Formula & Space group & System & Theory & Remark & Result \\
\hline
InAsP (P content 62.5%)/InAs heterojunction (substrate: InP(001)) & - & - & HSE06 + spin-orbit coupling & - & electron barrier from the first layer into the second -0.300 eV; hole barrier from the first layer into the second -0.337 eV; calculated first layer's gap 0.956 eV; calculated second layer's gap 0.319 eV \\
Ni2Mg4La & Cmmm, no. 65 & - & r²SCAN & - & nearest neighbours (Ni–Ni) 2.33 Å; nearest neighbours (Mg–Ni) 2.68 Å; nearest neighbours (La–Ni) 3.19 Å \\
CuCrAsO6 & P42nm & - & r²SCAN+U & - & hole mass (in the ab plane) 2.7 m_e; hole mass (along c) 5.1 m_e \\
MnGaSi & I4/mmm & +1% biaxial strain in the (001) plane & SevenNet-0 (machine-learned potential) & without LO-TO splitting & highest zone-center phonon 330 cm-1 \\
amorphous Mg53Si47 oxynitride with 11% N & - & - & a learned potential & - & density 2.731 g/cm³; number density 81.894 atoms/nm³; mean coordination of the cations 4.426 \\
orthorhombic ZrSi2 (010)/tetragonal MoSi2 (001) interface & - & - & r²SCAN+rVV10 & - & work of separation 3.34 J/m²; shortest distance across 2.51 Å \\
WTi & Amm2, no. 38 & - & r²SCAN & - & highest mode slope 1.6 cm-1/GPa; highest mode Gruneisen parameter 1.15; least Gruneisen parameter of modes from 50 cm-1 0.64; bulk modulus 205 GPa \\
Co10FeB3 & Fm-3m, no. 225 & - & r²SCAN & - & mean Bader basin volume (Fe) 10.7 Å³; mean Bader basin volume (Co) 10.5 Å³; mean Bader basin volume (B) 7.5 Å³ \\